Task: estimate the PET-OMAD-S (machine-learned potential) result for Hf2GaC (R3m, #160).
Answer: cell volume (hexagonal axes, 12 atoms) 191.7 Å³

Task: estimate the DFT-r2SCAN result for Ca3BiO6 (R-3, #148).
Answer: cell volume (hexagonal axes) 444.7 Å³ and number of atoms in the cell 30